| crystal | symmetry | functional | result |
|---|---|---|---|
| Ca7Si2Bi2 | R-3m | DFT (r2SCAN) | unit-cell volume (hexagonal axes, Z = 3) 1089 Å³ |
| Y2AuGe | P21/m, monoclinic | DFT (r2SCAN) | unit cell volume (Z = 2) 190.1 Å³ |
| Heusler Ru2TaGa | Fm-3m | r2SCANh | cell volume 230.9 Å³; number of formula units Z 4; volume per atom 14.43 Å³ |
| Be9C3N2 | Immm, orthorhombic | DFT (r2SCAN) | unit-cell volume (Z = 4) 397.6 Å³ |
| rock-salt GaN | Fm-3m | vdW-DF2 | cell volume V (Z = 4) 86.13 Å³ |
| Fe4Co6AlGa | I4/mmm | PET-OMat-S (machine-learned potential) | conventional cell volume 279.3 Å³; number of formula units Z 2 |
| cubic perovskite BaNbO3 | Pm-3m, cubic | hybrid DFT (HSE06) | conventional cell volume (5 atoms) 67.95 Å³ |
| CdSnPAs | R3m, rhombohedral | DFT (PBEsol) | unit cell volume (hexagonal axes) 320.4 Å³; number of atoms in the cell 12; volume per atom 26.70 Å³ |
| TaNi2Ga | Fm-3m, cubic | DFT (PBEsol) | unit cell volume 205.9 Å³; number of atoms in the cell 16 |
| MgPbSSe | C2/m | optB88-vdW | cell volume V (16 atoms) 385.1 Å³ |
| antifluorite Ca2Si | - | LAK | cell volume 365.9 Å³; number of atoms in the cell 12 |
| LaAlSiO5 | C2/c, monoclinic | DFT (r2SCAN) | unit-cell volume (Z = 4) 366.3 Å³ |
| CuS | Amm2, orthorhombic | DFT (r2SCAN) | cell volume V 201.6 Å³; number of formula units Z 6; volume per atom 16.80 Å³ |
| Ga4PAs2Sb | R3m, rhombohedral | DFT (PBEsol) | volume of the unit cell (hexagonal axes) 563.1 Å³; number of formula units Z 3; volume per atom 23.46 Å³ |
| ordered Cd0.25Hg0.75S | P-43m, cubic | HISS | volume of the unit cell (8 atoms) 202.6 Å³ |
| PaSbH2 | R-3m, rhombohedral | DFT (r2SCAN) | unit-cell volume (hexagonal axes, 12 atoms) 177.1 Å³ |
| Ba2SnPbRh2Ge4 | Amm2, orthorhombic | hybrid DFT (HSE06) | unit-cell volume (20 atoms) 462.5 Å³ |
| ScAl2Si2 | P-3m1, trigonal | DFT (PBEsol) | cell volume (5 atoms) 90.55 Å³ |
| Al2PBi | R3m, rhombohedral | DFT (PBEsol) | conventional cell volume (hexagonal axes, Z = 3) 308.4 Å³ |
| Rb2CaF2I2 | I4/mmm, tetragonal | SevenNet-0 (machine-learned potential) | volume of the conventional unit cell 442.8 Å³; number of atoms in the cell 14 |
| TaPdNi2 | P4/mmm | PET-OMat-S (machine-learned potential) | unit cell volume (Z = 1) 54.13 Å³ |
| Mn5Fe4Ge2Se5 | I4/mmm, tetragonal | DFT (r2SCAN) | unit-cell volume 569.6 Å³; number of formula units Z 2 |
| PbCdTe2 | C2/m | DFT (PBE) | unit cell volume (16 atoms) 506.8 Å³ |
| Pt4AlGe3 | Pmn21, orthorhombic | OFR2 | volume of the conventional unit cell (Z = 2) 255.4 Å³ |